First-principles data

Calculations on Sc4SnS3 (space group Cmmm) with r2SCAN yield a conventional cell volume (Z = 2) of 313.5 Å³.
With r2SCAN, we obtain for CTeY2 (space group Fd-3m, #227) a conventional cell volume (Z = 16) of 1438 Å³.